First-principles data

Compound & Space group & Method & L* (CIELAB colour) & CIELAB a* (+ red, − green) & Color parameter b* & Colour coordinate C* (CIELAB) \\
\hline
YbVO3 & No. 2 & r²SCAN+U & 41 & 0.00 & -9 & 9 \\
Ti3NbS8 & No. 166 & r²SCAN+rVV10 & 69 & -2 & 24 & 24 \\